First-principles data

compound & symmetry & theory & unit cell volume (Z = 4) [Å³] \\
\hline
cubic MoIn$_{26}$P$_{27}$ (molybdenum indium phosphide) & F-43m, cubic & r²SCAN+rVV10 & 5467 \\